Cs4RhCuC4 (P-3m1) by vdW-DF -> cell volume (Z = 1) 304.1 Å³
In4AlPSb4 (R3m) by HSE06 -> unit cell volume (hexagonal axes) 958.6 Å³, number of formula units Z 3
ScInN (P3m1) by r2SCAN -> conventional cell volume 100.7 Å³, number of atoms in the cell 6
C7H3F2N (P21/m) by PBEsol+D3(BJ) -> unit cell volume (26 atoms) 294.3 Å³
tetragonal Sr2CoOsO6 by r2SCAN -> unit cell volume (Z = 2) 242.0 Å³, volume per atom 12.10 Å³
SnGe3C10 (R3m) by PBEsol -> cell volume V (hexagonal axes) 401.9 Å³, number of atoms in the cell 42
Zn3Fe2GeS8 (Pc) by HSE06 -> unit cell volume (28 atoms) 599.5 Å³
GaZrP2F (Amm2) by PET-MAD-S 1.6+D3(BJ) (machine-learned potential) -> unit-cell volume 188.4 Å³, number of atoms in the cell 10